First-principles data

[r²SCAN+rVV10] Ba2RuAgN (P4/mmm): daylight through a 10 nm film = 39 %, width of hyperbolic range = 0.21 eV, mean interband ε2 from 800 to 2500 nm = 14
[r²SCAN+rVV10] La5Sb4Te (Immm): daylight through a 10 nm film = 39 %, width of hyperbolic range = 0.00 eV, mean interband ε2 from 800 to 2500 nm = 1.8
[r2SCAN meta-GGA] Y5ON4 (Immm): daylight through a 10 nm film = 94 %, width of hyperbolic range = 0.00 eV, mean interband ε2 from 800 to 2500 nm = 2.8
[r2SCAN meta-GGA] Zr5NbN6 (C2/m): daylight through a 10 nm film = 51 %, width of hyperbolic range = 0.00 eV, mean interband ε2 from 800 to 2500 nm = 64
[r²SCAN+rVV10] Ca3LaTe4 (Cmmm): daylight through a 10 nm film = 88 %, width of hyperbolic range = 0.00 eV, mean interband ε2 from 800 to 2500 nm = 0.89